We ran DFT (r2SCAN) on Al8Fe6Si3Te8 (space group #13) and found that its net moment is 0.00 μB per formula unit.